Computed values

formula, space group, system, functional, remark, result
ordered Ba0.25Sr0.75O, Pm-3m, "Br dopant on an O site (next to 2 Ba and 4 Sr), on 1 of 16 sublattice sites", DFT-PBEsol, "doubtful: the moment doesn't fit the electron count, so bands are partly filled on this k-mesh", net spin magnetisation per cell 0.777 μ_B; largest on-site spin moment 0.017 μ_B
W3TiSi8, P4/mmm, -, DFT-r2SCAN, -, volume per atom 14 Å³/atom
Rb2NaCrF6, Fm-3m, for T = 300 K, r2SCAN+U, -, κ_ph 2.6 W m⁻¹ K⁻¹; k_L (no isotope scattering) 2.6 W m⁻¹ K⁻¹; phonon thermal conductivity for a grain size of 100 nm 2.0 W m⁻¹ K⁻¹; lattice contribution to the thermal diffusivity 1.1 mm²/s; constant-volume heat capacity 2.45 MJ/(m³ K); anharmonic phonon linewidth as a percentage of phonon frequency (weighted by heat capacity) 4.7
P21/m MoTe2(001) on Fm-3m Rb2PbCl6(111), -, -, r2SCAN+rVV10, this method failed a lab check: work of separation, separation work 0.28 J/m2